r2SCAN+U gives MgMnInO$_4$ [P4$_1$22] an rms vibrational amplitude of magnesium along a single axis at T = 0 K of 0.050 Å, an rms vibrational amplitude of manganese along a single axis at T = 0 K of 0.038 Å, an rms vibrational amplitude of indium along a single axis at T = 0 K of 0.033 Å and an rms vibrational amplitude of oxygen along a single axis at T = 0 K of 0.054 Å.
DFT-r2SCAN predicts that Ba$_7$Bi(BO$_3$)$_6$ [R$\bar{3}$] has an rms vibrational amplitude of barium along a single axis at T = 0 K of 0.040 Å, an rms vibrational amplitude of bismuth along a single axis at T = 0 K of 0.031 Å, an rms vibrational amplitude of boron along a single axis at T = 0 K of 0.056 Å and an rms vibrational amplitude of oxygen along a single axis at T = 0 K of 0.066 Å.
DFT-r2SCAN predicts that La3SbO3 [C2/m] has an rms vibrational amplitude of lanthanum along a single axis at T = 0 K of 0.035 Å, an rms vibrational amplitude of antimony along a single axis at T = 0 K of 0.039 Å and an rms vibrational amplitude of oxygen along a single axis at T = 0 K of 0.062 Å.
r2SCAN+rVV10 gives C$_4$H$_8$Li$_2$O$_8$ [P$\bar{1}$] an rms vibrational amplitude of lithium along a single axis at T = 0 K of 0.086 Å, an rms vibrational amplitude of hydrogen along a single axis at T = 0 K of 0.129 Å, an rms vibrational amplitude of carbon along a single axis at T = 0 K of 0.057 Å and an rms vibrational amplitude of oxygen along a single axis at T = 0 K of 0.070 Å.
DFT-r2SCAN predicts that Ba2GaTaO6 [Fm-3m] has an rms vibrational amplitude of barium along a single axis at T = 0 K of 0.033 Å, an rms vibrational amplitude of gallium along a single axis at T = 0 K of 0.036 Å, an rms vibrational amplitude of tantalum along a single axis at T = 0 K of 0.026 Å and an rms vibrational amplitude of oxygen along a single axis at T = 0 K of 0.055 Å.
DFT-r2SCAN predicts that InAl11O17 [P63/mmc] has an rms vibrational amplitude of indium along a single axis at T = 0 K of 0.058 Å, an rms vibrational amplitude of aluminum along a single axis at T = 0 K of 0.042 Å and an rms vibrational amplitude of oxygen along a single axis at T = 0 K of 0.051 Å.
r2SCAN+U gives Sr$_2$FeAsO$_6$ [Fm$\bar{3}$m] an rms vibrational amplitude of strontium along a single axis at T = 0 K of 0.038 Å, an rms vibrational amplitude of iron along a single axis at T = 0 K of 0.038 Å, an rms vibrational amplitude of arsenic along a single axis at T = 0 K of 0.030 Å and an rms vibrational amplitude of oxygen along a single axis at T = 0 K of 0.058 Å.
DFT-r2SCAN predicts that half-Heusler HfCoSb has an rms vibrational amplitude of hafnium along a single axis at T = 0 K of 0.028 Å, an rms vibrational amplitude of cobalt along a single axis at T = 0 K of 0.037 Å and an rms vibrational amplitude of antimony along a single axis at T = 0 K of 0.031 Å.
DFT-r2SCAN predicts that MnFe$_6$Ge$_6$ [P6/mmm] has an rms vibrational amplitude of manganese along a single axis at T = 0 K of 0.059 Å, an rms vibrational amplitude of iron along a single axis at T = 0 K of 0.039 Å and an rms vibrational amplitude of germanium along a single axis at T = 0 K of 0.040 Å.
DFT-r2SCAN predicts that ordered In$_{0.25}$Al$_{0.75}$BO$_3$ [R32] has an rms vibrational amplitude of indium along a single axis at T = 0 K of 0.034 Å, an rms vibrational amplitude of aluminum along a single axis at T = 0 K of 0.042 Å, an rms vibrational amplitude of boron along a single axis at T = 0 K of 0.049 Å and an rms vibrational amplitude of oxygen along a single axis at T = 0 K of 0.051 Å.
DFT-r2SCAN gives chalcopyrite CuInS$_2$ [I$\bar{4}$2d] an rms vibrational amplitude of copper along a single axis at T = 0 K of 0.055 Å, an rms vibrational amplitude of indium along a single axis at T = 0 K of 0.041 Å and an rms vibrational amplitude of sulfur along a single axis at T = 0 K of 0.051 Å.
r2SCAN+rVV10 predicts that K$_3$AcBi$_2$S$_6$ [C2/m] has an rms vibrational amplitude of potassium along a single axis at T = 0 K of 0.062 Å, an rms vibrational amplitude of bismuth along a single axis at T = 0 K of 0.037 Å, an rms vibrational amplitude of actinium along a single axis at T = 0 K of 0.034 Å and an rms vibrational amplitude of sulfur along a single axis at T = 0 K of 0.056 Å.
DFT-r2SCAN predicts that AlLa3MnS7 [P63, No. 173] has an rms vibrational amplitude of lanthanum along a single axis at T = 0 K of 0.038 Å, an rms vibrational amplitude of manganese along a single axis at T = 0 K of 0.050 Å, an rms vibrational amplitude of aluminum along a single axis at T = 0 K of 0.051 Å and an rms vibrational amplitude of sulfur along a single axis at T = 0 K of 0.053 Å.
r2SCAN+rVV10 predicts that K$_2$NaBP$_2$ [C2/m] has an rms vibrational amplitude of potassium along a single axis at T = 0 K of 0.069 Å, an rms vibrational amplitude of sodium along a single axis at T = 0 K of 0.075 Å, an rms vibrational amplitude of boron along a single axis at T = 0 K of 0.070 Å and an rms vibrational amplitude of phosphorus along a single axis at T = 0 K of 0.065 Å.
r2SCAN+rVV10 predicts that Cs$_2$GeSe$_4$ [C2/m] has an rms vibrational amplitude of cesium along a single axis at T = 0 K of 0.051 Å, an rms vibrational amplitude of germanium along a single axis at T = 0 K of 0.046 Å and an rms vibrational amplitude of selenium along a single axis at T = 0 K of 0.052 Å.
r2SCAN+U gives LaCu$_3$Co$_4$O$_{12}$ [Im$\bar{3}$] an rms vibrational amplitude of lanthanum along a single axis at T = 0 K of 0.028 Å, an rms vibrational amplitude of copper along a single axis at T = 0 K of 0.034 Å, an rms vibrational amplitude of cobalt along a single axis at T = 0 K of 0.032 Å and an rms vibrational amplitude of oxygen along a single axis at T = 0 K of 0.050 Å.